## Fe1 Ni4 Pt1 [P2/m]
PBEsol results
cell volume V (Z = 1): 68.68 Å³